DFT results

## MoP4 (space group C2/m, monoclinic)
DFT (r2SCAN) results
unit cell volume (Z = 2): 163.4 Å³
volume per atom: 16.34 Å³

## ZrTi2SnSe8 (space group P2)
r²SCAN+D3(BJ) results
unit cell volume (12 atoms): 288.8 Å³
volume per atom: 24.07 Å³

## AlGa3P4 (space group P-43m, cubic)
PBEsol+D3 results
unit cell volume: 162.4 Å³
number of formula units Z: 1

## GeSiO4 (space group C2, monoclinic)
DFT-PBEsol results
unit cell volume: 374.5 Å³
number of formula units Z: 4

## Fe3In4 (space group C2/m, monoclinic)
DFT-PBEsol results
unit cell volume (42 atoms): 715.8 Å³

## Nb12AlSi5C6 (space group P-62m, hexagonal)
MACE-MPA-0 (machine-learned potential) results
unit cell volume: 338.0 Å³
number of formula units Z: 1

## Ti3PbN (space group Pm-3m)
DFT (r2SCAN) results
unit cell volume (5 atoms): 76.25 Å³
volume per atom: 15.25 Å³

## BeGeN2 (space group Pna21, orthorhombic)
DFT-PBEsol results
unit cell volume: 146.8 Å³
number of atoms in the cell: 16

## HfSnS2Se2 (space group P-3m1)
rev-vdW-DF2 results
unit cell volume: 143.1 Å³
number of formula units Z: 1

## VAl3O6 (space group R3, rhombohedral)
MACE-MPA-0 (machine-learned potential) results
unit cell volume (hexagonal axes): 276.2 Å³
number of formula units Z: 3
volume per atom: 9.208 Å³

## GeSc2SeTe3 (space group Imm2, orthorhombic)
PET-OMat-S (machine-learned potential) results
unit cell volume: 394.5 Å³
number of atoms in the cell: 14
volume per atom: 28.18 Å³

## Zn5STe4 (space group R-3m, rhombohedral)
DFT-PBEsol results
unit cell volume (hexagonal axes): 637.6 Å³
number of formula units Z: 3
volume per atom: 21.25 Å³

## Ga5B2As4Sb3 (space group R3m)
DFT (r2SCAN) results
unit cell volume (hexagonal axes, Z = 3): 944.5 Å³
volume per atom: 22.49 Å³

## Al3Sb2As (space group P3m1)
PET-MAD-S 1.6 (machine-learned potential) results
unit cell volume: 163.7 Å³
number of atoms in the cell: 6
volume per atom: 27.29 Å³

## BaPbSn2O6 (space group R3, rhombohedral)
hybrid DFT (HSE06) results
unit cell volume (hexagonal axes): 414.9 Å³
number of atoms in the cell: 30

## TiNbRu2 (space group P4/mmm, tetragonal)
SevenNet-l3i5 (machine-learned potential) results
unit cell volume: 61.39 Å³
number of atoms in the cell: 4
volume per atom: 15.35 Å³

## SrPtCuGe2 (space group I-4m2, tetragonal)
DFT-PBEsol results
unit cell volume: 189.5 Å³
number of atoms in the cell: 10

## MnPd6Bi (space group P4/mmm, tetragonal)
DFT (r2SCAN) results
unit cell volume (8 atoms): 128.6 Å³
volume per atom: 16.07 Å³

## Zr3IrCu2Zn3 (space group P-62m, hexagonal)
DFT-PBEsol results
unit cell volume (Z = 1): 142.5 Å³

## CsSbTeO6 (space group Imma)
DFT-PBEsol results
unit cell volume (36 atoms): 539.6 Å³

## CaRh2O4 (space group Fd-3m, cubic)
PET-OMat-S+D3(BJ) (machine-learned potential) results
unit cell volume: 702.9 Å³
number of atoms in the cell: 56

## TiSnSi2Se6 (space group R3, rhombohedral)
r²SCAN+rVV10 results
unit cell volume (hexagonal axes): 742.8 Å³
number of formula units Z: 3

## BaB6 (space group Pm-3m, cubic)
r²SCAN0 results
unit cell volume: 77.14 Å³
number of atoms in the cell: 7

## La2YAg2Al7 (space group R-3m, rhombohedral)
DFT (r2SCAN) results
unit cell volume (hexagonal axes, Z = 3): 740.2 Å³